First-principles data

- zinc-blende ZnO: PET-OMAD-S+D3(BJ) (machine-learned potential) cell volume V 92.68 Å³, number of formula units Z 4